DFT results

When LuSeF in P-6m2 is calculated with DFT-LDA (remark: doubtful: it includes the strain energy of another functional's geometry), the energy relative to the P4/nmm structure is 11.49 meV/atom.